First-principles data

IrNa₂NiO₄ (P2/m) | r²SCAN+U | volume of the conventional unit cell (Z = 1) 85.52 Å³
CsCl-type AuLi | DFT (r2SCAN) | volume of the conventional unit cell (2 atoms) 29.69 Å³ | volume per atom 14.85 Å³
Co₅Si₄W (P4/mmm) | MACE-MPA-0 (machine-learned potential) | volume of the conventional unit cell (Z = 1) 109.3 Å³ | volume per atom 10.93 Å³
LaSe₃Y (Cmcm) | DFT (r2SCAN) | volume of the conventional unit cell (20 atoms) 554.4 Å³
face-centered cubic nickel | DFT (LDA) | volume of the conventional unit cell 39.94 Å³ | number of atoms in the cell 4 | volume per atom 9.986 Å³
GdSc3O6 (Cm) | MACE-MPA-0 (machine-learned potential) | volume of the conventional unit cell (20 atoms) 286.5 Å³ | volume per atom 14.33 Å³
AuCu3-type Pt₃Y | PET-OMat-S (machine-learned potential) | volume of the conventional unit cell (Z = 1) 69.95 Å³
C40 CrSi2 (P6222) | r²SCAN+rVV10 | volume of the conventional unit cell 103.8 Å³ | number of atoms in the cell 9